Calculated properties

r2SCAN predicts that SrZnP14 (space group Pnma) has a per-atom electron population of the occupied Zn(3d) states of 10, a DOS-weighted average of E − E$_{VBM}$ over occupied Zn 3d states of -6.78 eV, a per-atom electron population of the occupied P(3p) states of 3.5 and a DOS-weighted average of E − E$_{VBM}$ over occupied P 3p states of -3.91 eV. r2SCAN shifted to the HSE06 gap predicts that Pb3Zn3(TeO6)(PO4)2 (space group P321) has an energy at which direct absorption first reaches 1 per micrometre of 5.15 eV, a calculated absorption onset energy minus bandgap of 0.44 eV, an energy at which direct absorption first reaches 10 per micrometre of 5.51 eV, a direct absorption coefficient at 589 nm of 0.00 per μm and an ideal solar conversion efficiency of a 0.5 micron thick PV cell without phonon-assisted absorption of 0.0 %. HSEsol predicts that Pb$_{2}$Rb$_{2}$O$_{3}$ (space group I2$_{1}$3) has a calculated E$_{gap}$ of 2.42 eV. r2SCAN predicts that AlAu$_{3}$Cu$_{4}$ (space group P4/mmm) has a bare intraband plasma frequency ħω_p of 6.84 eV, a smallest eigenvalue of the unscreened plasma frequency tensor of 5.95 eV, a Q$_{LSP}$ (−ε′/ε″) at 633 nm of 1.5, an α$_{s}$ (opaque sample) of 22 %, a daylight transmittance of a 10 nm film of 34 % and an energy width ΔE of the hyperbolic window of 0.00 eV.